Calculated properties

When monoclinic Cs3KAg2Sb2 (Pm, #6) is calculated with r2SCAN+rVV10, the elastic constant (C44) is 13.8 GPa, the elastic constant (C55) is 9.7 GPa, the elastic constant (C66) is 6.3 GPa, the elastic constant (C15) is -4.0 GPa, the elastic constant (C25) is 4.3 GPa and the elastic constant (C35) is 1.0 GPa. When cubic Ta3V3C (Fd-3m, #227) is calculated with DFT (r2SCAN), the elastic constant (C11) is 347 GPa, the elastic constant (C12) is 171 GPa and the elastic constant (C44) is 109 GPa. We ran r2SCAN+rVV10 on triclinic C8H8EuNO9 (P-1, #2) and found that its elastic constant (C24) is -6.2 GPa, its elastic constant (C25) is -0.6 GPa, its elastic constant (C26) is -9.5 GPa, its elastic constant (C34) is 5.7 GPa, its elastic constant (C35) is 5.3 GPa and its elastic constant (C36) is 12.2 GPa. We ran DFT (r2SCAN) on orthorhombic Mg8In2Ga (Immm, #71) and found that its elastic constant (C44) is 24.6 GPa, its elastic constant (C55) is 13.8 GPa and its elastic constant (C66) is 29.2 GPa.